Calculated properties

According to HSE, HfTaO3N in Pc has a volume of 11 Å³/atom.
At the GGA-PBEsol level, L21 SnNi2Ti (P = 2 GPa) shows a lowest optical phonon at the zone centre (negative if imaginary) of 121.5 cm⁻¹.